| formula | space group | experiment | method | r2SCAN-calculated gap including spin-orbit effects [eV] |
|---|---|---|---|---|
| AgAlGeSe4 | I-4, No. 82 | AgAlGeSe4 (phase not stated): band gap 2.02 eV | r²SCAN+SOC | 1.81 |
| C7H15B10N | P-1, No. 2 | - | r²SCAN+SOC | 4.19 |
| Ba3In2O5Se | P4/mmm, No. 123 | - | r²SCAN+SOC | 0.80 |
| LiAgYCl5 | C2/c | - | r²SCAN+SOC | 3.94 |
| NH4CdBr3 | Pnma, No. 62 | - | r²SCAN+SOC | 3.41 |
| rubidium tetrabromoaurate(III) (RbAuBr4) | P21/c, No. 14 | - | r²SCAN+SOC | 1.61 |
| C4H8AgNO2S | P212121, No. 19 | - | r²SCAN+SOC | 3.78 |
| Au3ScO6 | P-1, No. 2 | - | r²SCAN+SOC | 1.26 |
| perovskite strontium hafnium sulfide | Pnma, No. 62 | - | r²SCAN+SOC | 1.02 |
| Sr3GaN3 | P63/m, No. 176 | - | r²SCAN+SOC | 0.89 |
| BaCaMgBi2 | Cmc21, No. 36 | - | r²SCAN+SOC | 0.07 |
| C4H14CaN2O7 | P-1, No. 2 | - | r²SCAN+SOC | 5.07 |
| C20H20Br4O8 | P-1, No. 2 | - | r²SCAN+SOC | 1.67 |
| Rb2NaAlCl6 | Fm-3m, No. 225 | - | r²SCAN+SOC | 5.03 |
| Sr8P5Br | I-4 | - | r²SCAN+SOC | 1.91 |
| Cs2Ni3Se4 | Fmmm | - | r²SCAN+SOC | 0.85 |
| C13H10N4 | Cc, No. 9 | - | r²SCAN+SOC | 1.47 |
| bismuth orthovanadate (BiVO4) | Pnna, No. 52 | - | r²SCAN+SOC | 2.41 |
| BaHfSi2O7 | C2, No. 5 | - | r²SCAN+SOC | 5.42 |
| barium zinc oxide (BaZnO2) | P3121, No. 152 | - | r²SCAN+SOC | 2.84 |
| Ba3Ga2ZrO8 | P-3m1 | - | r²SCAN+SOC | 4.49 |
| K2MoO2S2 | C2/c | - | r²SCAN+SOC | 2.20 |
| Na2Cd2PoO6 | C2/m, No. 12 | - | r²SCAN+SOC | 1.22 |
| PbZrO3 | R-3 | - | r²SCAN+SOC | 3.05 |
| CaWON2 | Pmc21, No. 26 | - | r²SCAN+SOC | 1.72 |
| olivine-type LiScSiO4 | - | - | r²SCAN+SOC | 5.29 |
| Al2SiS | I-42d, No. 122 | - | r²SCAN+SOC | 1.42 |
| KAl2Br7 | P21/c, No. 14 | - | r²SCAN+SOC | 4.78 |
| AlTe | C2/m | - | r²SCAN+SOC | 1.19 |
| C4H4N8 | P21/c, No. 14 | - | r²SCAN+SOC | 2.85 |
| NaClO2·3H2O | P-1 | - | r²SCAN+SOC | 3.53 |
| AgSc(SO4)2 | C2/m, No. 12 | - | r²SCAN+SOC | 3.58 |